According to r²SCAN with HSE06 band edges, a N atom occupying an O lattice site in rhombohedral Ba4Nb2TeO12 (space group R3m, rhombohedral) (site 9b at 0.17 0.83 0.33, in the growth that favours it most) has a defect formation energy with EF halfway between the VBM and CBM of 3.97 eV. According to HSE06 hybrid DFT, B on Si's site in SiSe2 (space group P21/c) (site 4e at 0.36 0.2 0.36) has a trap level Et − Ev (+/0) of 0.40 eV, a trap depth Ec − Et (+/0) of 2.85 eV, a trap level Et − Ev (0/-) of 0.84 eV and a trap depth Ec − Et (0/-) of 2.41 eV.